Computed values

TlSe-type thallium indium telluride was studied in PBEsol, on the structure from r2SCAN+rVV10, of the electrons alone, where its refractive index in PBEsol equals 3.701 and its birefringence in PBEsol equals 0.173.

monoclinic LiAl(CN₂)₂ (C2/c, monoclinic) was studied in PBEsol, on the structure from r2SCAN+rVV10, of the electrons alone, where its refractive index in PBEsol equals 1.927 and its birefringence in PBEsol equals 0.587.